At the r²SCAN+U level, VP2O7 (space group Fdd2) shows a net magnetic moment of 0.00 μB/formula unit.
According to HISS, LaCo3Pd2 (space group Cmmm) (remark: another spin order may be lower) has a total magnetic moment of 5.81 μB per formula unit.
At the r2SCAN level, Sc2InTe4 (space group Cmcm, #63) shows a magnetic moment of 0.00 μB per formula unit.
According to r2SCAN, YbBiGeO5 (space group Pbca, #61) has a net magnetic moment of 0.00 μB per formula unit.
According to r²SCAN+U, SrFe2O4 (space group P2_1/c, #14) has a net magnetic moment of 0.00 μB/formula unit.
At the r²SCAN+U level, NiHf2O5 (space group P-1, #2) shows a total spin moment of 0.00 μB per formula unit.
At the vdW-DF-C09 level, La2NiTiO6 (space group Fm-3m, #225) (remark: another spin order may be lower) shows a net magnetic moment of 2.00 μB/formula unit.
According to r²SCAN+U, Al2CrMoO6 (space group R3, #146) has a total spin moment of 0.00 μB per formula unit.
At the r²SCAN+U level, Li6CoF8 (space group Fm-3m) shows a total spin moment of 0.00 μB/formula unit.
At the r²SCAN+rVV10 level, CuMnVSe4 (space group Imma, #74) shows a total spin moment of 5.03 μB/formula unit.
According to r2SCAN, Cu2MnF4 (space group P4_122, #91) has a net magnetisation of 0.00 μB per formula unit.
According to r2SCAN, Fe5Ni5Ir2 (space group C2/m) has a total magnetic moment per formula unit of 19.85 Bohr magnetons.
At the HSE06 level, TiRhCoGa (space group F-43m, #216) (remark: not the ground state) shows a total magnetic moment of 1.0 μB/formula unit.
According to r²SCAN+U+rVV10, brannerite-type MgV2O6 (space group C2/m) has a magnetic moment of 0.00 μB/formula unit.
According to r²SCANh, BaAu2SiTe4 (space group I222) has a total magnetic moment per formula unit of 0.00 μB.
At the OFR2 level, ReAgF6 (space group R-3) shows a net moment of 2.0 μB/formula unit.
According to PBEsol, SmRu2Ge2 (space group I4/mmm, #139) (remark: other calculations of this phase find no net moment) has a total magnetic moment of 5.68 μB/formula unit.
According to r²SCAN+rVV10, Zr2WSe7 (space group P2_1/m, #11) has a magnetic moment of 0.00 μB per formula unit.
According to RPBE, Co10Pt5Ni (space group Pm, #6) (remark: another spin order may be lower) has a net magnetic moment of 20.47 μB/formula unit.
According to rVV10, Sr2RuSnO6 (space group P4/mmm) (remark: another spin order may be lower) has a net moment of 2.03 μB/formula unit.
At the r2SCAN level, LiPaCu2P2 (space group P-3m1) shows a net magnetic moment of 0.00 μB/formula unit.
According to r2SCAN, Co2PtSi2 (space group P4/mbm, #127) has a magnetic moment per formula unit of 0.00 μB.
According to r²SCAN+rVV10, Mg8Zr (space group I4/mmm) has a total spin moment of 0.00 μB/formula unit.
According to r2SCAN, NaSi2N3 (space group Cmc2_1, #36) has a magnetic moment per formula unit of 0.00 μB.